Calculated properties

Mn3Fe2VO8 (R3m, No. 160) / r²SCAN+U / net magnetic moment 14.0 μB per formula unit